Simulation summary

r²SCAN+rVV10 predicts that (HI)(I$_2$) [P2$_1$/c, no. 14] has a cell volume of 582.9 Å³ and a number of formula units Z of 4.

HSE06 hybrid DFT gives SrBePH [P3m1, no. 156] a cell volume (Z = 1) of 60.65 Å³.

r2SCAN meta-GGA predicts that NaPbIrH$_6$ [P3m1, no. 156] has a cell volume (Z = 1) of 106.1 Å³.

GGA-PBEsol predicts that AuCd$_3$ [Pm-3m, no. 221] has a cell volume (4 atoms) of 76.89 Å³.